Computed values

Within MACE-MPA-0 (machine-learned potential), HfTi2NbN4 (P2/m) is found to have a unit cell volume of 83.52 Å³ and a number of formula units Z of 1.
Within GGA-PBEsol, Sr2PtH4 (I4/mmm) is found to have a volume of the unit cell (14 atoms) of 196.4 Å³ and a volume per atom of 14.03 Å³.
Within r2SCAN+U, SnV5(PO4)6 (P1) is found to have a cell volume V of 439.6 Å³ and a number of formula units Z of 1.
rock-salt vanadium monoxide was studied in RPBE (remark: not the ground state; doubtful), where its conventional cell volume (Z = 4) equals 83.39 Å³.
Within r2SCAN+D4, NH₄PCl₄ (P1̄, No. 2) is found to have a cell volume V of 357.2 Å³ and a number of atoms in the cell of 20.
TiB₁₂ (Fm3̄m, No. 225) was studied in GGA-PBE, where its cell volume V (52 atoms) equals 397.3 Å³.
AgBSe₂ (I4̄2d, No. 122) was studied in r2SCAN+D3(BJ)-ATM, where its volume of the conventional unit cell (16 atoms) equals 302.1 Å³.
BaZr₄Ti₂₂Tc₂₄ (P4/mmm, No. 123) was studied in r²SCAN, where its cell volume equals 853.7 Å³ and its number of atoms in the cell equals 51.